Computed values

[PET-OMAD-S (machine-learned potential)] ScSe [P63/mmc]: conventional cell volume = 79.65 Å³, number of atoms in the cell = 4